{"formula": "tetragonal Ga2GeSe", "sg": "I-42d", "xc": "the study of doping limits (r2SCAN+rVV10, against HSE06's band edges)", "n-type doping limit below the conduction-band bottom [eV]": 0.22, "p-type doping limit above the valence-band top [eV]": 0.13}
{"formula": "orthorhombic CrGaNa2F8", "sg": "Cmmm", "xc": "r2SCAN+U", "mean Bader charge (Na) [e]": 0.91, "mean Bader charge (Ga) [e]": 2.19, "mean Bader charge (Cr) [e]": 2.07, "mean Bader charge (F) [e]": -0.76}
{"formula": "rhombohedral UMgBa3S6", "sg": "R-3c", "xc": "r2SCAN+rVV10", "quadrupole coupling size (Mg) [MHz]": 2.24, "highest NQR line (Mg) [MHz]": 0.672, "field gradient Vzz (S) [×10²¹ V/m²]": -0.36, "field gradient's asymmetry (S)": 0.95, "quadrupole coupling size (S) [MHz]": 0.599, "highest NQR line (S) [MHz]": 0.342}
{"formula": "orthorhombic Al4CoLa", "sg": "Pmma", "xc": "r²SCAN", "superconducting temperature at other mu star (0.10) [K]": 0.00, "superconducting temperature at other mu star (0.16) [K]": 0.00}
{"formula": "CrB on ZnS(001)", "xc": "r²SCAN", "interface energy [J/m²]": 2.30}
{"formula": "orthorhombic Hf3Ge2As4", "sg": "Pnma", "xc": "r2SCAN+rVV10", "shear modulus [GPa]": 85, "Young's modulus [GPa]": 207}
{"formula": "CuZnSeS", "sg": "R3m", "xc": "r²SCAN", "wavelength (dip in reflectance) [nm]": 560, "reflectance (dip in reflectance) [%]": 4}
{"formula": "MgSe0.75Te0.25/AlSb (substrate: InAs(110))", "xc": "HSE06+SOC", "hole barrier from the first layer into the second [eV]": -1.841, "calculated first layer's gap [eV]": 2.886, "calculated second layer's gap [eV]": 1.362}